According to r²SCAN, La2ScAlS6 (P21/c) (at 300 K) has a lattice thermal conductivity along the a axis of 2.1 W/m·K, a phonon thermal conductivity along b of 2.3 W/m·K and a phonon thermal conductivity parallel to c of 2.5 W/m·K.